Calculated properties

At the r²SCAN with HSE06 band edges level, a native Mg interstitial (Mg_i) in Mg2ZnS3 [Cc, No. 9] (remark: further charges may be stable) shows a (2+/0) charge transition level above the VBM of 2.92 eV and a (2+/0) charge transition level below the CBM of 1.18 eV.